DFT results

[Stillinger-Weber (force field)] Hg4 S1 Te3 [R3m]: unit cell volume (hexagonal axes) = 750.7 Å³, number of formula units Z = 3, volume per atom = 31.28 Å³
[MACE-MPA-0 (machine-learned potential)] PbMgSSe [Cm]: unit cell volume = 389.1 Å³, number of atoms in the cell = 16, volume per atom = 24.32 Å³